| crystal | symmetry | system | functional | result |
|---|---|---|---|---|
| Hf3N4 | C2/m | - | r²SCAN | heat of formation -1.99 eV per atom |
| KNb₂PS₁₀ | Pca2₁ | - | r2SCAN+rVV10 | G-modulus 11.5 GPa; Young's modulus 29.6 GPa; Poisson ratio 0.29; ρ 2.95 g/cm3; bulk modulus (K) 19.8 GPa; AU 3.0 |
| Ti₆ZnAl | P4/mmm | - | r²SCAN | absorption cross section per particle volume (C_abs/V) for a small sphere immersed in water, 400 to 700 nm 14 μm²/μm³; absorption cross section per particle volume (C_abs/V) for a small sphere immersed in water, 700 to 1350 nm 4.5 μm²/μm³ |
| tetragonal MoSi₂ (001) grown on scheelite ZrGeO₄ (001) | - | - | r2SCAN+rVV10 | closest atomic contact across the interface 1.62 angstrom; interface dipole -0.06 eV |
| Ca₄AgAl | P4/mmm | - | r²SCAN | 3d-projected local density of states at the Fermi level per eV per calcium atom 0.74; 4d-projected local density of states at the Fermi level per eV per silver atom 0.038; 3p-projected local density of states at the Fermi level per eV per aluminum atom 0.68 |
| Cd2HgSeTe2 | P3m1 | - | r²SCAN | ρ 6.338 g/cm3; average nearest-neighbor distance ⟨dNN⟩ 2.756 angstrom; a-axis length 4.547 angstrom; lattice parameter c 11.12 angstrom; ⟨dNN⟩ (Hg site, 4-fold coordination) 2.782 angstrom |
| CaNbO4 | P-1 | - | r²SCAN | conduction-band effective mass 2.80 m0 |
| Ba9Ge3N10 | P63/m | neutral N vacancy, N-rich | r²SCAN | defect formation energy -0.78 eV |